First-principles data

* AlMoO₉P₂ (space group No. 130): r2SCAN+U E_f -2.59 eV/atom